First-principles data

At the r²SCAN level, the Mg-Pd-Ga compound MgPd2Ga8 (C2/m, monoclinic) shows a unit cell volume of 400.6 Å³ and a number of formula units Z of 2.
At the GGA-PBEsol level, Li3AgCl4 (lithium silver chloride) (R-3m, rhombohedral) shows a unit cell volume (hexagonal axes) of 415.8 Å³ and a number of formula units Z of 3.
At the GGA-PBEsol level, Li2PdO2 (Immm) shows a unit cell volume of 102.2 Å³, a number of atoms in the cell of 10 and a volume per atom of 10.22 Å³.
At the LAK level, antifluorite rubidium sulfide (Fm-3m, cubic) shows a unit cell volume (12 atoms) of 464.2 Å³.
At the r²SCAN level, cesium titanium trichloride (CsTiCl3) (P63/mmc, hexagonal) shows a unit cell volume (Z = 2) of 283.2 Å³ and a volume per atom of 28.32 Å³.
At the GGA-PBEsol level, shandite (Ni3Pb2S2) shows a unit cell volume (hexagonal axes, 21 atoms) of 361.0 Å³.
At the r2SCAN+rVV10 level, the Sr-Au-Bi compound Sr8AuBi5 (I-4, tetragonal) shows a unit cell volume (Z = 2) of 1015 Å³.
At the r2SCAN+rVV10 level, TlP4Cl (P21/m, monoclinic) shows a unit cell volume (Z = 2) of 299.6 Å³.